Calculated properties

Task: estimate the HISS+SOC result for OsKCsO$_4$ [I$\bar{4}$].
Answer: volume of the conventional unit cell 364.9 Å³, number of formula units Z 2 and volume per atom 26.07 Å³

Q: What does PBEsol+D3(BJ) give for In2AlPSb2 [P3m1]?
A: The cell volume V is 172.4 Å³ and the number of formula units Z is 1.

Task: estimate the DFT-r2SCAN result for Hf$_4$Sr$_3$N$_7$ [P2$_1$/m].
Answer: unit-cell volume (28 atoms) 390.6 Å³ and volume per atom 13.95 Å³

Q: What does r2SCAN+rVV10 give for C₈H₆AgN₃ [P2₁/c, monoclinic]?
A: The unit cell volume (Z = 4) is 717.8 Å³.

Task: estimate the PET-OMat-S (machine-learned potential) result for NiZrHf$_2$Si$_4$ [Pmm2].
Answer: unit cell volume (Z = 1) 132.0 Å³ and volume per atom 16.50 Å³

Q: What does DFT-r2SCAN give for Ga$_2$Se$_3$S$_2$ [Cm]?
A: The unit cell volume (Z = 2) is 334.4 Å³.

Q: What does r2SCAN+D3(BJ) give for ZrAl$_2$N$_2$ [C2/m]?
A: The conventional cell volume is 114.8 Å³ and the number of atoms in the cell is 10.

Q: What does PET-OMat-S (machine-learned potential) give for Al$_{12}$Mo [Im$\bar{3}$]?
A: The unit-cell volume (Z = 2) is 437.9 Å³.